Computed values

* La2Pd4Al3 (space group Cmce): r2SCAN hyperbolic bandwidth 0.00 eV, absorptive part ε2 of the interband dielectric function averaged from 800 to 2500 nm 44
* NiPo2 (space group P-3m1): r2SCAN+rVV10 hyperbolic bandwidth 0.00 eV, absorptive part ε2 of the interband dielectric function averaged from 800 to 2500 nm 38
* ScMg2Pd2Zn (space group Pmc2_1): r2SCAN hyperbolic bandwidth 0.00 eV, absorptive part ε2 of the interband dielectric function averaged from 800 to 2500 nm 45
* YNi4Sn (space group Cmmm): r2SCAN hyperbolic bandwidth 0.00 eV, absorptive part ε2 of the interband dielectric function averaged from 800 to 2500 nm 42